{"formula": "aluminum nitride (AlN)", "sg": "No. 225", "case": "beryllium dopant on an aluminum site (BeAl)", "xc": "the study of a defect in DD-RSH-CAM (with r²SCAN's lattice and size correction)", "defect acceptor level above the VBM (DD-RSH-CAM) [eV]": 0.51, "deepest defect level from the nearest band edge (DD-RSH-CAM) [eV]": 0.51}